DFT results

Experimentally, TeO2 (P41212) has a = 4.79 Å (α (paratellurite), single crystal) and a density of 6 g/cm³ (α (paratellurite), single crystal). At the r2SCAN meta-GGA level, alpha-TeO2 (P41212) shows a lattice constant a of 4.845 Å, a lattice constant c of 7.702 Å, a density of 5.864 g/cm³, a mean distance to the nearest neighbour of 1.885 Å and a mean distance from Te to its 4 nearest neighbours of 2.005 Å.